Calculated properties

orthorhombic CsTc(O2)2NCl [P212121, #19] by r²SCAN -> Tc quadrupolar coupling magnitude 61.8 MHz, highest-frequency Tc NQR line 10.1 MHz, EFG Vzz (N) -4.38 ×10²¹ V/m², asymmetry parameter η of the N EFG tensor 0.15, N quadrupolar coupling magnitude 2.17 MHz, highest-frequency N NQR line 1.71 MHz
orthorhombic barium rhodium iridium oxide Ba4RhIr2O10 [Cmc21, #36] by r²SCAN -> Bader partial charge averaged over Ba sites 1.61 e, Bader partial charge averaged over Rh sites 1.43 e, Bader partial charge averaged over Ir sites 1.69 e, Bader partial charge averaged over O sites -1.12 e